Computed values

| Crystal | Symmetry | Theory | Remark | Result |
|---|---|---|---|---|
| B8LiN3Sc6 | P-3m1 | r2SCAN meta-GGA | - | cell volume (18 atoms) 185.4 Å³ |
| Ga3Pt4Y2Zn | P-4m2 | DFT (PBEsol) | - | cell volume (10 atoms) 178.7 Å³ |
| NV2 | I41/amd | MACE-MPA-0 (machine-learned potential) | - | unit cell volume 127.9 Å³; number of formula units Z 4 |
| AlInS2Se | P61 | r2SCAN+rVV10 | - | unit cell volume 726.0 Å³; number of formula units Z 6 |
| CeB4 | P4/mbm | r2SCAN meta-GGA | - | cell volume V (20 atoms) 210.0 Å³ |
| ordered HgSe0.5Te0.5 | P3m1 | DFT (PBE) | doubtful | unit-cell volume 135.2 Å³; number of atoms in the cell 4 |
| TiZn | P4/mmm | DFT (PBEsol) | - | unit cell volume 29.67 Å³; number of formula units Z 1 |
| YCu2 | Imma | MACE-MPA-0 (a learned potential that was trained on PBE), at its own relaxed structure and not DFT's | - | unit cell volume 218.5 Å³; number of formula units Z 4 |
| alpha-CCuNS | - | MS2 | - | cell volume V (Z = 8) 518.7 Å³; volume per atom 16.21 Å³ |
| CoFeNi6 | Fm-3m | MEAM (force field) | - | unit cell volume (Z = 4) 355.8 Å³ |
| Cs3F6Sc | Fm-3m | r2SCAN meta-GGA | - | unit-cell volume 893.1 Å³; number of formula units Z 4; volume per atom 22.33 Å³ |
| C2CoK2O6 | Fdd2 | PBE+U | - | unit cell volume 1373 Å³; number of atoms in the cell 88 |